First-principles data

Crystal  Space group  Case  Theory  Result
YTcO4Br  C2/m  -  DFT-r2SCAN  mean atomic volume 17.5 Å³/atom
YHfCu2Sn2  P-3m1  Sn-119 Mossbauer data  DFT-r2SCAN  Sn isomer shift relative to CaSnO3 or SnO2 1.61 mm/s; Mössbauer quadrupole splitting of tin -0.23 mm/s; principal EFG component Vzz at the Sn site 2.72 ×10²¹ V/m²; η of the EFG at Sn 0.00
SbPSe3  Pnma  -  r2SCAN+rVV10  mean Sb Bader volume 25.5 Å3; mean P Bader volume 15.3 Å3; mean Se Bader volume 27.8 Å3
TiNi6In  P4/mmm  -  DFT-r2SCAN  N_3d(EF) of Ti in states/(eV·Ti atom) 0.18; N_3d(EF) of Ni in states/(eV·Ni atom) 0.74; N_5s(EF) of In in states/(eV·In atom) 0.032; N_5p(EF) of In in states/(eV·In atom) 0.10